Computed values

With r²SCAN, we obtain for Fe2Co5Be in Pbam a total spin moment of 14.0 μB per formula unit.

With r²SCAN, we obtain for BaMg3Hg2 in C2/m a magnetic moment per formula unit of 0.00 μB.